Simulation summary

## Rb2CuNiCl6 (P-3m1, no. 164)
r²SCAN results
cell volume (10 atoms): 247.6 Å³

## LiMgBN2 (I-4m2, no. 119)
PBEsol results
cell volume: 126.2 Å³
number of formula units Z: 2

## RuSbS (P21/c, no. 14)
PET-OMAD-S (machine-learned potential) results
cell volume: 216.7 Å³
number of formula units Z: 4

## MgZn3O4 (R-3m, no. 166)
rigid-ion Morse (force field) results
cell volume (hexagonal axes): 220.0 Å³
number of formula units Z: 3
volume per atom: 9.168 Å³

## Y4TiMn3O14 (R-3m, no. 166)
PBE+U results
cell volume (hexagonal axes, 66 atoms): 762.3 Å³

## Pt2CoRu5Al8 (I4/mmm, no. 139)
PBEsol results
cell volume (32 atoms): 421.7 Å³

## Ti4RhPd (P4/mmm, no. 123)
PET-MAD-S 1.6 (machine-learned potential) results
cell volume: 93.63 Å³
number of atoms in the cell: 6

## Pb5Bi2OSe (P4/mmm)
SG4 results
cell volume (9 atoms): 260.3 Å³

## C2H8ClNOGe (P-1, no. 2)
r²SCAN+D3(BJ) results
cell volume: 307.9 Å³
number of atoms in the cell: 28

## Ni2GeSi (Pmn21, no. 31)
PBE results
cell volume (8 atoms): 103.8 Å³

## C14 WBe2
r²SCAN results
cell volume (12 atoms): 124.7 Å³

## ZrCoSi (P4/nmm, no. 129)
HSE06 results
cell volume: 88.44 Å³
number of formula units Z: 2

## PbGeO4 (I-4m2)
PET-OMat-S (machine-learned potential) results
cell volume: 165.3 Å³
number of atoms in the cell: 12
volume per atom: 13.78 Å³

## Cu3Ga8Ge4 (C2, no. 5)
PBEsol results
cell volume: 499.3 Å³
number of formula units Z: 2
volume per atom: 16.64 Å³

## LiCdAlF6 (P6322, no. 182)
vdW-DF-cx results
cell volume: 208.4 Å³
number of atoms in the cell: 18
volume per atom: 11.58 Å³

## fcc gold
PBEsol results
cell volume (4 atoms): 68.01 Å³
volume per atom: 17.00 Å³